Computed values

Task: estimate the r2SCAN meta-GGA result for La2YbSi2 (P4/mbm).
Answer: nearest-neighbour Si–Si distance 2.42 Å, NN Yb–Si separation 3.13 Å and NN La–Si separation 3.23 Å

Q: What does r2SCAN meta-GGA give for IrCuZn (P3m1)?
A: The number of 5d electrons per iridium atom in filled states is 8.2, the occupied Ir 5d band center relative to the Fermi level is -3.15 eV, the number of 3d electrons per copper atom in filled states is 9.8, the occupied Cu 3d band center relative to the Fermi level is -3.07 eV, the number of 3d electrons per zinc atom in filled states is 10 and the occupied Zn 3d band center relative to the Fermi level is -7.79 eV.

Task: estimate the r2SCAN meta-GGA result for Ni4Sb3Se5 (R3).
Answer: orbital-resolved DOS at EF for Ni 3d (eV⁻¹ per Ni atom) 0.62, orbital-resolved DOS at EF for Sb 5s (eV⁻¹ per Sb atom) 0.081, orbital-resolved DOS at EF for Sb 5p (eV⁻¹ per Sb atom) 0.27 and orbital-resolved DOS at EF for Se 4p (eV⁻¹ per Se atom) 0.45

Q: What does r2SCAN meta-GGA give for orthorhombic copper germanium selenide (+0.5% biaxial strain in the (010) plane)?
A: The lowest zone-center optical phonon frequency (negative if imaginary) is 53.83 cm^-1.

Q: What does r2SCAN meta-GGA give for Sr2BiCmO6 (P21/c)?
A: The mh* (9° from c*) is 1.6 m₀, the mh* along b is 2.8 m₀ and the valence-band hole effective mass at an angle of 9° to a is 3.0 m₀.

Q: What does r2SCAN meta-GGA give for Ca2AuZn2As3 (P63/mmc)?
A: The DOS at EF is 0.029 per eV per atom.

Task: estimate the r2SCAN meta-GGA result for KFeTiSe3 (P21/m).
Answer: bare plasma frequency ωpl 0.84 eV, r.m.s. Fermi speed 1.56 ×10⁵ m/s, bulk resistivity × electron mean free path 119 ×10⁻¹⁶ Ω m², min. plasma freq. 0.25 eV, maximum Drude plasma frequency 1.09 eV and electrical resistivity times electron mean free path (ρ·λ) for transport along the best axis 74.3 ×10⁻¹⁶ Ω m²

Q: What does r2SCAN meta-GGA give for Ru4Al3B2 (P4/mmm)?
A: The stiffness coefficient c11 is 441 GPa, the stiffness coefficient c12 is 159 GPa, the stiffness coefficient c13 is 119 GPa, the stiffness coefficient c33 is 490 GPa, the stiffness coefficient c44 is 103 GPa and the stiffness coefficient c66 is 104 GPa.

Task: estimate the r2SCAN+rVV10 result for the P63/mmc AuSn(10-11)/C2/m Ti8Se3(20-1) interface.
Answer: work of separation (WoS) 3.50 J/m2, shortest film–substrate distance 2.68 Å and work function of the film minus that of the substrate 0.96 eV

Q: What does r2SCAN meta-GGA give for CuAgAuZn3 (P21/m)?
A: The formation energy per atom is -0.04 eV/atom.

Q: What does r2SCAN with spin–orbit coupling give for Li2PbThCl8 (P-1)?
A: The r2SCAN band gap with spin-orbit coupling is 3.79 eV.

Q: What does r2SCAN+rVV10 give for K2NiSb2 (Cmcm)?
A: The number of 5p electrons per antimony atom in filled states is 3.9 and the centroid of the occupied Sb 5p PDOS (E_VBM = 0) is -2.53 eV.

Q: What does r2SCAN+rVV10 with HSE06 band edges give for R3m GeTe(11-20) on I-42d CuBS2(101)?
A: The valence band step from the substrate to the film is 0.86 eV and the conduction band step from the substrate to the film is -1.17 eV.

Q: What does r2SCAN meta-GGA give for MgAl2 (I41/amd)?
A: The orbital-resolved DOS at EF for Al 3p (eV⁻¹ per Al atom) is 0.34.

Q: What does r2SCAN+rVV10 with HSE06 band edges give for antisite Si on the Se sublattice in olivine-type Ca2SiSe4 (site 8d at 0.17 0.54 0.26) (remark: further charges may be stable)?
A: The ε(-/0) − Ev is 2.34 eV, the Ec − ε(-/0) is 1.12 eV, the ε(2-/-) − Ev is 3.02 eV and the Ec − ε(2-/-) is 0.43 eV.

Task: estimate the r2SCAN meta-GGA result for Bi2WO6 (bismuth tungsten oxide) (C2/m).
Answer: number of 2p electrons per oxygen atom in filled states 4.9 and centroid of the occupied O 2p PDOS (E_VBM = 0) -2.83 eV

Task: estimate the r2SCAN meta-GGA result for InNiO3 (100) (Pnma) (10.6 Å film).
Answer: calculated VBM–CBM gap 0.00 eV

Task: estimate the r2SCAN meta-GGA result for AgCrZrS4 (P2).
Answer: me*[010] 0.58 m₀, electron effective mass me* at 18° from the (001) normal 1.9 m₀ and electron effective mass in a direction tilted 18 degrees from the a axis 2.0 m₀

Q: What does r2SCAN+rVV10 give for Fm-3m VN(100) on P63/mmc Al5C3N(0001) (remark: this method failed a lab check: work of separation)?
A: The work of separation (WoS) is 1.40 J/m2.

Task: estimate the r2SCAN with HSE06 band edges result for a Mg atom occupying a Cu lattice site in AgCuCdSiS4 (I-4) (in the growth that favours it most).
Answer: formation energy (EF = Eg/2) 0.68 eV

Task: estimate the HSE06 hybrid DFT result for Ag on Zn's site next to Na on Zn's site in wurtzite ZnO (P63mc) (remark: a level of Na_Zn may be missing).
Answer: Eb (Ag_{Zn} (q = +1) + Na_{Zn} (q = -1) → (Ag_{Zn}-Na_{Zn}) (q = 0), isolated defects minus complex) 0.58 eV, Eb (Ag_{Zn} (q = 0) + Na_{Zn} (q = -1) → (Ag_{Zn}-Na_{Zn}) (q = -1), isolated defects minus complex) 0.21 eV and Eb (Ag_{Zn} (q = -1) + Na_{Zn} (q = -1) → (Ag_{Zn}-Na_{Zn}) (q = -2), isolated defects minus complex) -0.49 eV

Q: What does r2SCAN meta-GGA give for spinel sodium wolframate?
A: The energy spacing of the two uppermost valence bands is 0.00 eV.

Task: estimate the HSE06 hybrid DFT result for a randomly mixed alloy of Ti0.625V0.375O2 (Pbca).
Answer: calculated VBM–CBM gap 2.44 eV

Q: What does r2SCAN meta-GGA give for SrCaAuSb (F-43m) (-0.75% uniaxial strain along [100])?
A: The calculated VBM–CBM gap is 0.67 eV.

Task: estimate the r2SCAN meta-GGA result for PaPu2Zn6 (R-3m).
Answer: volume-normalized absorption cross section of a small nanosphere in water (400–700 nm) 13 μm²/μm³ and volume-normalized absorption cross section of a small nanosphere in water (700–1350 nm) 3.5 μm²/μm³

Q: What does HSE06 hybrid DFT give for Sr2BiIrO6 (P21/c)?
A: The size of the largest magnetic moment inside any iridium atomic sphere is 0.91 Bohr magnetons and the size of the largest magnetic moment inside any oxygen atomic sphere is 0.14 Bohr magnetons.

Task: estimate the r2SCAN+U result for HfVO4 (P2/c).
Answer: bulk modulus B 245 GPa

Task: estimate the PET-OMAD-S (machine-learned potential) result for InAl3AsSb3 (Cm).
Answer: formation energy per atom -0.15 eV/atom

Q: What does r2SCAN meta-GGA give for HfTiSnO6 (P42nm)?
A: The total magnetic moment per atom is 0.00 μ_B/atom.

Q: What does r2SCAN+rVV10 give for AgP2Se6 (C2/c)?
A: The mean Bader effective charge QB of Ag is 0.35 e, the mean Bader effective charge QB of P is 0.48 e and the mean Bader effective charge QB of Se is -0.22 e.

Task: estimate the r2SCAN meta-GGA result for Hf4Ti2Ga3C3 (C2/c).
Answer: orbital-resolved DOS at EF for Hf 5d (eV⁻¹ per Hf atom) 0.44, orbital-resolved DOS at EF for Ti 3d (eV⁻¹ per Ti atom) 0.56, orbital-resolved DOS at EF for Ga 4s (eV⁻¹ per Ga atom) 0.022, orbital-resolved DOS at EF for Ga 4p (eV⁻¹ per Ga atom) 0.17 and orbital-resolved DOS at EF for C 2p (eV⁻¹ per C atom) 0.040

Q: What does r2SCAN+rVV10 with HSE06 band edges give for a S-site vacancy in GeS2 (germanium disulphide) (P42/nmc)?
A: The emission FWHM at 300 K for hole capture in charge state -1 is 0.32 eV.